DFT results

crystal  symmetry  system  theory  remark  result  observed
Ag2SO3  P21/c  -  DFT (r2SCAN)  -  hole mass (at 11° from c) 1.2 m_e; hole mass (along b) 2.1 m_e; hole mass (at 11° from the normal to the bc plane) 3.4 m_e  -
trigonal K2GeF6  -  F monovacancy  hybrid DFT (HSE06)  -  transition level above valence band (+1/0) 5.78 eV; transition level below conduction band (+1/0) 2.96 eV; transition level above valence band (0/-1) 6.19 eV; transition level below conduction band (0/-1) 2.55 eV  -
ErPO4  I41/amd  S on O's site, in the growth that favours it most  r2SCAN with HSE06 band edges  further charges may be stable  formation energy with Fermi level at valence band top (charge +1) 0.49 eV; formation energy with Fermi level at valence band top (charge 0) 2.06 eV; formation energy with Fermi level at valence band top (charge -1) 9.17 eV  -
KCdNpCl6  P-31c  -  r2SCAN+rVV10  -  nearest neighbours (Cd–Cl) 2.64 Å; nearest neighbours (Np–Cl) 2.75 Å; nearest neighbours (K–Cl) 3.09 Å  -
Nb8Ru  I4/mmm  +0.5% uniaxial strain along [100]  DFT (r2SCAN)  -  lattice constant c 3.260 Å; density 8.953 g/cm³; mean distance to the nearest neighbour 2.795 Å; shortest distance from Nb to its first shell of neighbours 2.782 Å; longest distance from Nb to its first shell of neighbours 3.319 Å; mean transverse strain -0.171 %  -
NiIr3  I4/mmm  -  DFT (r2SCAN)  -  mean interband ε2 from 800 to 2500 nm 101  -
cubic GaAs(111)B/cubic AlAs(111)A junction, lattice match 3  -  -  r2SCAN+rVV10  -  work of separation 2.27 J/m²; shortest distance across 2.45 Å  -
RbClO3  R3m  -  vdW-DF-cx  -  energy of formation -0.84 eV/atom  formation enthalpy = -392.4 kJ/mol (298 K)